Simulation summary

Q: What does HSE06 give for CeZrMoO6 [P42nm]?
A: The theoretical minimum direct band gap is 1.52 eV.